We ran HSE06 on LiGaZrSn2Ta2O13 (C2221) and found that its magnetic moment is 0.00 μB/formula unit.
We ran r2SCAN on Cr3Si-type Mo3Al and found that its magnetic moment is 0.00 μB/formula unit.
When Pb8Te (I4/mmm) is calculated with r2SCAN+rVV10, the magnetic moment is 0.00 μB/formula unit.
We ran r2SCAN0 on cubic SrF2 (Fm-3m) and found that its magnetic moment is 0.00 μB/formula unit.
We ran r2SCAN on Cr3Pd12In (P4/mmm) and found that its magnetic moment is 0.00 μB/formula unit.
We ran r2SCAN+U on Na2Co2F7 (C2/m) and found that its magnetic moment is 1.00 μB/formula unit.
When Sr6PdPt (R-3) is calculated with r2SCAN, the magnetic moment is 0.00 μB/formula unit.
When Nb7Fe6 (R-3m) is calculated with r2SCAN+rVV10 (remark: other calculations of this phase find no net moment), the magnetic moment is 12.44 μB/formula unit.
When YFeC2 (P4/nmm) is calculated with OFR2 (remark: another spin order may be lower), the magnetic moment is 0.87 μB/formula unit.
When Mn2TaS4 (C2/m) is calculated with r2SCAN (remark: doubtful: it relaxed to a cell whose proportions differ from the given one's by over 8%; another spin order may be lower), the magnetic moment is 9.29 μB/formula unit.
When BaSnV2O7 (Pc) is calculated with r2SCAN+rVV10, the magnetic moment is 0.00 μB/formula unit.
When Th3P4-type Nd3Te4 is calculated with r2SCAN (remark: 4f moments left out), the magnetic moment is 0.00 μB/formula unit.